First-principles data

Within HSE06, BaPbCl4 (space group P4/mmm) is found to have a unit-cell volume (6 atoms) of 184.8 Å³.
La2O3 (space group P-3m1) was studied in r2SCAN, where its unit-cell volume (5 atoms) equals 81.85 Å³.
Si2GeO6 (space group C2) was studied in HSE06, where its unit-cell volume (Z = 2) equals 240.6 Å³.
Within r2SCAN, Re5RuAlSi3 (space group P4mm) is found to have a unit-cell volume of 133.5 Å³ and a number of atoms in the cell of 10.
3R-AgNiO2 (space group R-3m) was studied in r²SCAN+U, where its unit-cell volume (hexagonal axes, Z = 3) equals 137.6 Å³ and its volume per atom equals 11.47 Å³.
AgInGeSe4 (space group I-4) was studied in r²SCAN+rVV10, where its unit-cell volume (Z = 2) equals 363.4 Å³.
Within PBE, Fe3SnC (space group Pm-3m) is found to have a unit-cell volume of 56.55 Å³ and a number of atoms in the cell of 5.
InB4Sb5 (space group Imm2) was studied in r2SCAN, where its unit-cell volume equals 415.9 Å³ and its number of atoms in the cell equals 20.
Within PBEsol, Ba2MgO3 (space group Immm) (remark: doubtful: two programs disagree under PBEsol) is found to have a unit-cell volume of 199.7 Å³, a number of atoms in the cell of 12 and a volume per atom of 16.64 Å³.
Within GFN1-xTB (tight binding), WSSe (space group P-3m1) is found to have a unit-cell volume (Z = 2) of 107.7 Å³ and a volume per atom of 17.95 Å³.
Within r²SCAN+rVV10, full-Heusler Co2FeSi is found to have a unit-cell volume (16 atoms) of 174.1 Å³.
CsPbI2Br (space group Pnma) was studied in vdW-DF3-opt2, where its unit-cell volume (Z = 4) equals 883.4 Å³.
Within PET-OMat-S (machine-learned potential), C7Si (space group R3m) is found to have a unit-cell volume (hexagonal axes, 24 atoms) of 164.1 Å³.
Within r²SCAN+rVV10, CuGa3P2Se2 (space group P-4m2) is found to have a unit-cell volume of 166.2 Å³ and a number of atoms in the cell of 8.
Within PET-OMAD-S (machine-learned potential), Y2ScGa6 (space group P6/mmm) is found to have a unit-cell volume of 174.8 Å³ and a number of atoms in the cell of 9.
Within PET-OMat-S (machine-learned potential), Co2Pd3Fe4 (space group C2/m) is found to have a unit-cell volume (18 atoms) of 234.8 Å³.